Computed values

Bi$_2$Sn$_3$Se$_6$ (R$\bar{3}$m) was studied in r2SCAN+rVV10 shifted to the HSE06 gap, where its calculated energy difference ΔE (absorption onset minus band gap) equals 0.16 eV, its 589 nm absorption coefficient due to k-conserving transitions equals 59 per μm and its ideal solar cell efficiency η (thickness L = 0.5 μm, direct absorption) equals 10.8 %. Ca$_3$ScHf$_2$As$_6$ (C2/m) was studied in r2SCAN meta-GGA, where its magnitude of C$_Q$(Hf) equals 261 MHz and its highest nuclear quadrupole resonance frequency of hafnium equals 55.8 MHz.